First-principles data

r2SCAN predicts that Sc₄Pd₄Pt₅ (I4/m, tetragonal) has a Bader volume averaged over Sc sites of 9.7 Å3, a Bader volume averaged over Pd sites of 18.0 Å3 and a Bader volume averaged over Pt sites of 20.3 Å3.
r2SCAN+U+rVV10 gives Rb3Cu2MnBr8 (P-3m1) a Bader volume averaged over Rb sites of 29.6 Å3, a Bader volume averaged over Cu sites of 15.0 Å3, a Bader volume averaged over Mn sites of 11.8 Å3 and a Bader volume averaged over Br sites of 38.8 Å3.
r2SCAN predicts that YCoRuGa2 (I-4m2) has a Bader volume averaged over Y sites of 15.6 Å3, a Bader volume averaged over Co sites of 15.5 Å3, a Bader volume averaged over Ru sites of 20.7 Å3 and a Bader volume averaged over Ga sites of 16.6 Å3.
r2SCAN+U gives La₂BiNiO₆ (P2₁/c, monoclinic) a Bader volume averaged over La sites of 18.2 Å3, a Bader volume averaged over Bi sites of 14.7 Å3, a Bader volume averaged over Ni sites of 8.9 Å3 and a Bader volume averaged over O sites of 13.3 Å3.
r2SCAN predicts that HfTcSn (I4/mmm, tetragonal) has a Bader volume averaged over Hf sites of 15.7 Å3, a Bader volume averaged over Tc sites of 18.8 Å3 and a Bader volume averaged over Sn sites of 27.2 Å3.
r2SCAN+rVV10 predicts that Na2PbHf2Te6 (C2/m) has a Bader volume averaged over Na sites of 10.1 Å3, a Bader volume averaged over Pb sites of 26.3 Å3, a Bader volume averaged over Hf sites of 15.2 Å3 and a Bader volume averaged over Te sites of 45.3 Å3.
r2SCAN predicts that MgTa₂Ir₂ (P4/mbm, tetragonal) has a Bader volume averaged over Mg sites of 6.6 Å3, a Bader volume averaged over Ta sites of 15.2 Å3 and a Bader volume averaged over Ir sites of 24.3 Å3.
r2SCAN gives Li₂NpPuS₄ (P2/m, monoclinic) a Bader volume averaged over Li sites of 4.1 Å3, a Bader volume averaged over Np sites of 20.4 Å3, a Bader volume averaged over Pu sites of 20.2 Å3 and a Bader volume averaged over S sites of 31.0 Å3.
r2SCAN predicts that Ti₅MnSn₃ (P6₃/mcm, hexagonal) has a Bader volume averaged over Ti sites of 12.2 Å3, a Bader volume averaged over Mn sites of 17.5 Å3 and a Bader volume averaged over Sn sites of 27.4 Å3.
r2SCAN gives KCeBe2H8 (R-3m) a Bader volume averaged over K sites of 20.6 Å3, a Bader volume averaged over Ce sites of 19.4 Å3, a Bader volume averaged over Be sites of 2.1 Å3 and a Bader volume averaged over H sites of 11.1 Å3.
r2SCAN+rVV10 predicts that K₈SrPo₆ (I4̄2m, tetragonal) has a Bader volume averaged over K sites of 23.7 Å3, a Bader volume averaged over Sr sites of 25.4 Å3 and a Bader volume averaged over Po sites of 64.6 Å3.
r2SCAN gives ScMg₃Zn₄ (I4/mmm, tetragonal) a Bader volume averaged over Sc sites of 12.2 Å3, a Bader volume averaged over Mg sites of 6.4 Å3 and a Bader volume averaged over Zn sites of 27.2 Å3.
r2SCAN predicts that Ti6Ir7Ga16 (Fm-3m) has a Bader volume averaged over Ti sites of 11.8 Å3, a Bader volume averaged over Ir sites of 22.1 Å3 and a Bader volume averaged over Ga sites of 13.8 Å3.
r2SCAN gives Ta5Nb2W (Pbam) a Bader volume averaged over Ta sites of 17.7 Å3, a Bader volume averaged over Nb sites of 16.9 Å3 and a Bader volume averaged over W sites of 20.8 Å3.
r2SCAN predicts that Cs₂K₂Cd₃O₅ (P1̄, triclinic) has a Bader volume averaged over Cs sites of 34.2 Å3, a Bader volume averaged over K sites of 18.6 Å3, a Bader volume averaged over Cd sites of 18.2 Å3 and a Bader volume averaged over O sites of 16.8 Å3.
r2SCAN predicts that LuCo₄B₄ (P4₂/nmc, tetragonal) has a Bader volume averaged over Lu sites of 12.0 Å3, a Bader volume averaged over Co sites of 10.1 Å3 and a Bader volume averaged over B sites of 8.0 Å3.
r2SCAN predicts that LaZn₃Ga (I4mm, tetragonal) has a Bader volume averaged over La sites of 23.0 Å3, a Bader volume averaged over Zn sites of 17.9 Å3 and a Bader volume averaged over Ga sites of 20.5 Å3.
r2SCAN predicts that La₂MgGa₇ (P4̄m2, tetragonal) has a Bader volume averaged over La sites of 23.9 Å3, a Bader volume averaged over Mg sites of 6.8 Å3 and a Bader volume averaged over Ga sites of 21.9 Å3.
r2SCAN+rVV10 predicts that Y₂In₃SnTe₆ (C2/m, monoclinic) has a Bader volume averaged over Y sites of 16.7 Å3, a Bader volume averaged over In sites of 26.8 Å3, a Bader volume averaged over Sn sites of 25.9 Å3 and a Bader volume averaged over Te sites of 41.2 Å3.
r2SCAN gives Ba₅IrAu₂ (C2/c, monoclinic) a Bader volume averaged over Ba sites of 35.6 Å3, a Bader volume averaged over Ir sites of 41.1 Å3 and a Bader volume averaged over Au sites of 48.5 Å3.
r2SCAN predicts that CaCoZn11 (C2/m) has a Bader volume averaged over Ca sites of 13.4 Å3, a Bader volume averaged over Co sites of 13.9 Å3 and a Bader volume averaged over Zn sites of 15.2 Å3.
r2SCAN gives KAg₄F₇ (Cm, monoclinic) a Bader volume averaged over K sites of 17.4 Å3, a Bader volume averaged over Ag sites of 16.8 Å3 and a Bader volume averaged over F sites of 13.3 Å3.
r2SCAN gives CaY₄Pt₅ (P4/mmm, tetragonal) a Bader volume averaged over Ca sites of 13.3 Å3, a Bader volume averaged over Y sites of 14.2 Å3 and a Bader volume averaged over Pt sites of 28.3 Å3.
r2SCAN gives Ca₃FeN₃ (P6₃/m, hexagonal) a Bader volume averaged over Ca sites of 13.5 Å3, a Bader volume averaged over Fe sites of 14.2 Å3 and a Bader volume averaged over N sites of 18.5 Å3.